DFT results

| crystal | method | bandwidth-efficiency product [GHz] | QE (λ = 580 nm) [%] |
|---|---|---|---|
| perovskite SrBiO$_{3}$ | a photodiode's simulation (drift-diffusion, with HSE06's gap and AMSET on r2SCAN's bands) | 0.00 | 0.00 |